DFT (r2SCAN) predicts that La$_2$Pd$_6$Zn (space group P$\bar{3}$m1, trigonal) has a shear modulus of 33.5 GPa, a Young's modulus of 91.5 GPa, a Poisson ratio of 0.37, a density of 9.57 g/cm³, a hydrostatic bulk modulus of 114 GPa and a universal anisotropy index of 1.0.